crystal, space group, functional, result
Ba7ScBi2O2, I4/mmm, r²SCAN, conventional cell volume 919.1 Å³; number of atoms in the cell 24
scrutinyite-type O2Sn, -, r²SCAN, cell volume 142.4 Å³; number of atoms in the cell 12; volume per atom 11.86 Å³
Bi3Ga5InSb3, Pmm2, PBEsol, unit cell volume 373.2 Å³; number of atoms in the cell 12
HfSSe2TeTi, Pm, r2SCAN+D3(BJ), unit cell volume 147.7 Å³; number of formula units Z 1